{"formula": "TlDy15O23(O2)", "sg": "No. 1", "xc": "derived from HSE06, and from the study of self-trapping (r2SCAN, with the carrier's self-interaction removed), with any spin-orbit correction", "remark": "4f levels left out", "calculated separation of the self-trapped hole level from the CBM (any SOC correction included in the gap) [eV]": 1.44}
{"formula": "Rb13K4CuC18O18N18", "sg": "C2", "xc": "derived from HSE06, and from the study of self-trapping (r2SCAN, with the carrier's self-interaction removed), with any spin-orbit correction", "calculated separation of the self-trapped hole level from the CBM (any SOC correction included in the gap) [eV]": 1.66}
{"formula": "MgZnO2", "sg": "No. 156", "xc": "derived from HSE06, and from the study of self-trapping (r2SCAN, with the carrier's self-interaction removed), with any spin-orbit correction", "calculated separation of the self-trapped hole level from the CBM (any SOC correction included in the gap) [eV]": 2.84}
{"formula": "Nb4O9(O2)", "sg": "P1", "xc": "derived from HSE06, and from the study of self-trapping (r2SCAN, with the carrier's self-interaction removed), with any spin-orbit correction", "calculated separation of the self-trapped hole level from the CBM (any SOC correction included in the gap) [eV]": 1.25}
{"formula": "BiV3O9", "sg": "No. 20", "xc": "derived from HSE06, and from the study of self-trapping (r2SCAN, with the carrier's self-interaction removed), with any spin-orbit correction", "calculated separation of the self-trapped hole level from the CBM (any SOC correction included in the gap) [eV]": 2.42}